Compound	Space group	Case	Functional	Energy gap at the PBEsol+U+V level [eV]
NaCuCl3	Pnma	element: Cu	PBEsol+U+V (U and V by linear response)	1.43